Mo2 O9 Sb1 Tm1 [C2/c] by DFT-r2SCAN => antimony 5p occupation number per atom 1.5, antimony 5p band centre (filled states only, valence band top at zero) -3.12 eV, oxygen 2p occupation number per atom 4.8, oxygen 2p band centre (filled states only, valence band top at zero) -2.64 eV
RbH2PO4·H2O [P2_1/c] by DFT-r2SCAN => oxygen 2p occupation number per atom 5.0, oxygen 2p band centre (filled states only, valence band top at zero) -2.58 eV
C11H14CuN4O7 [P-1] by r2SCAN+rVV10 => nitrogen 2p occupation number per atom 3.7, nitrogen 2p band centre (filled states only, valence band top at zero) -5.03 eV, hydrogen 1s occupation number per atom 0.5, hydrogen 1s band centre (filled states only, valence band top at zero) -6.52 eV
Ge3 In6 La7 Rh5 [P-6] by DFT-r2SCAN => germanium 4p occupation number per atom 2.9, EF-referenced center of mass of the occupied Ge 4p partial DOS -2.18 eV